{"formula": "RuInO₃", "sg": "Pnma, orthorhombic", "xc": "WC", "net moment [μB/formula unit]": 0.67}
{"formula": "Bi₂Rb", "sg": "P6₃/mmc, hexagonal", "xc": "r²SCAN+rVV10", "M_tot per f.u. [μB]": 0.00}
{"formula": "zirconium monogermanide", "sg": "Pm-3m, cubic", "xc": "r2SCAN", "total spin moment [μB/formula unit]": 0.00}
{"formula": "Sr8NiFe6RhO24", "sg": "P4/mmm", "xc": "r2SCAN", "total spin moment per formula unit [μB]": 25.28}
{"formula": "Cs2CuCl4", "sg": "Pnma", "xc": "AM05", "remark": "in its own antiferromagnetic order", "magnetic moment [μB/formula unit]": 0.00}
{"formula": "LaMnAs", "sg": "Amm2", "xc": "PBE", "magnetic moment per formula unit [μB]": 0.00}
{"formula": "MgMn2Cl6", "sg": "C2/m", "xc": "optB86b-vdW+U", "remark": "not the ground state", "M_tot per f.u. [μB]": 10.00}
{"formula": "GdAu2In", "sg": "Fm-3m", "xc": "MS-PBEl", "remark": "other calculations of this phase find no net moment", "magnetic moment [μB per formula unit]": 7.18}